Computed values

crystal, symmetry, theory, calculated energy gap [eV]
BaYMn2O5, "P4/nmm, #129", HSE06, 0.83
ZnSiO3 (zinc metasilicate), "Amm2, #38", HSE06, 4.86